GFN1-xTB (tight binding) gives BiTe (P-3m1) a volume of the conventional unit cell (12 atoms) of 371.1 Å³.

MACE-MPA-0 (machine-learned potential) gives molybdenum mononitride (P6_3/mmc) a unit cell volume (8 atoms) of 79.48 Å³.